DFT-HSE06 gives NBBF (NaBe₂(BO₃)F₂) (R32) a calculated Eg^dir of 8.38 eV. DFT-HSE06 predicts that ThRhBi (Pnma) has a calculated Eg^dir of 0.63 eV. DFT-HSE06 gives RbPt₂S₃ (R-3m) a calculated Eg^dir of 2.15 eV. DFT-HSE06 gives SrBiO₂I (C2/m) a calculated Eg^dir of 4.12 eV.